Simulation summary

Compound	Space group	Theory	Ratio of the lowest phonon gap's upper edge to its lower (1 if there is no gap) by a learned potential	Zero-point energy by a learned potential [meV per atom]	Vibrational entropy at 298 K by a learned potential [J/(mol K)]
PrZn3WN5	P21	PET-OMat, harmonic, on a structure that the potential relaxed and DFT didn't	1.16	59.9	234
GeTi5	P2_1/m	PET-OMat, harmonic, on a structure that the potential relaxed and DFT didn't	1	33.0	187.2